Q: What does DFT (r2SCAN) give for Ac3Mn2PuN6 (C2/m)?
A: The volume of the conventional unit cell (Z = 2) is 425.5 Å³.

Q: What does rVV10 give for W4S7Te (P3m1)?
A: The volume of the conventional unit cell is 233.6 Å³, the number of formula units Z is 1 and the volume per atom is 19.47 Å³.

Q: What does DFT (r2SCAN) give for Cs2SeO3 (P-3m1)?
A: The volume of the conventional unit cell is 301.4 Å³ and the number of formula units Z is 2.

Task: estimate the optB88-vdW result for 3R-TaS2 (R3m).
Answer: volume of the conventional unit cell (hexagonal axes) 176.0 Å³ and number of atoms in the cell 9